Calculated properties

Q: What does r²SCAN give for rhombohedral Ba$_4$Ir$_3$O$_{12}$Ta (space group No. 166) (evaluated at temperature T = 300 K)?
A: The phonon frequency at 50% of cumulative κ$_{lat}$ (grain size 100 nm) is 76 cm⁻¹ and the phonon frequency at 90% of cumulative κ$_{lat}$ (grain size 100 nm) is 274 cm⁻¹.

Q: What does r²SCAN+U give for monoclinic H$_2$Mn$_3$O$_{16}$P$_4$Sr$_2$ (space group No. 14) (evaluated at temperature T = 300 K)?
A: The phonon frequency at 50% of cumulative κ$_{lat}$ (grain size 100 nm) is 50 cm⁻¹ and the phonon frequency at 90% of cumulative κ$_{lat}$ (grain size 100 nm) is 248 cm⁻¹.

Q: What does r²SCAN+rVV10 give for orthorhombic Au$_2$Cs$_2$Te$_4$Ti (space group No. 21) (evaluated at temperature T = 300 K)?
A: The phonon frequency at 50% of cumulative κ$_{lat}$ (grain size 100 nm) is 20 cm⁻¹ and the phonon frequency at 90% of cumulative κ$_{lat}$ (grain size 100 nm) is 43 cm⁻¹.

Q: What does r²SCAN+rVV10 give for monoclinic AuIn$_5$Te$_8$ (space group No. 5) (evaluated at temperature T = 600 K)?
A: The phonon frequency at 50% of cumulative κ$_{lat}$ (grain size 100 nm) is 22 cm⁻¹ and the phonon frequency at 90% of cumulative κ$_{lat}$ (grain size 100 nm) is 59 cm⁻¹.

Task: estimate the r²SCAN result for tetragonal ordered Mg$_{0.5}$Cd$_{0.5}$S (space group No. 115) (evaluated at temperature T = 300 K).
Answer: phonon frequency at 50% of cumulative κ$_{lat}$ (grain size 100 nm) 67 cm⁻¹ and phonon frequency at 90% of cumulative κ$_{lat}$ (grain size 100 nm) 152 cm⁻¹

Task: estimate the r²SCAN result for orthorhombic GePtS (space group No. 29) (evaluated at temperature T = 300 K).
Answer: phonon frequency at 50% of cumulative κ$_{lat}$ (grain size 100 nm) 81 cm⁻¹ and phonon frequency at 90% of cumulative κ$_{lat}$ (grain size 100 nm) 131 cm⁻¹

Q: What does r²SCAN+U give for Bi2ZnMnO6 (space group R3) (at 300 K)?
A: The phonon frequency at 50% of cumulative κ$_{lat}$ (grain size 100 nm) is 48 cm⁻¹ and the phonon frequency at 90% of cumulative κ$_{lat}$ (grain size 100 nm) is 188 cm⁻¹.

Q: What does r²SCAN+U give for monoclinic NiO$_7$P$_2$ (space group No. 4) (evaluated at temperature T = 300 K)?
A: The phonon frequency at 50% of cumulative κ$_{lat}$ (grain size 100 nm) is 107 cm⁻¹ and the phonon frequency at 90% of cumulative κ$_{lat}$ (grain size 100 nm) is 313 cm⁻¹.